First-principles data

cubic CsPbBr3 (Pm-3m)
functional: LAK
cell volume (Z = 1): 213.1 Å³

antifluorite magnesium germanide (Fm-3m)
functional: rSCAN
volume of the conventional unit cell (Z = 4): 259.0 Å³

LaNiO3 (P63/mmc)
functional: r2SCAN
conventional cell volume: 225.8 Å³
number of formula units Z: 4
volume per atom: 11.29 Å³

RbBaNiO3 (Cmce)
functional: r2SCAN+U
volume of the unit cell (Z = 8): 861.1 Å³

Sr16Ti15PoO48 (R-3)
functional: HSE06
volume of the conventional unit cell (hexagonal axes): 2890 Å³
number of atoms in the cell: 240
volume per atom: 12.04 Å³

Zr2Fe2GeSb (I-42d)
functional: PBEsol
unit-cell volume (24 atoms): 430.1 Å³
volume per atom: 17.92 Å³

Ta3Ru4Zn (Pmmm)
functional: r2SCAN
unit cell volume: 121.0 Å³
number of formula units Z: 1

Sr2BiNbO6 (P4/mmm)
functional: PBE
conventional cell volume (10 atoms): 155.8 Å³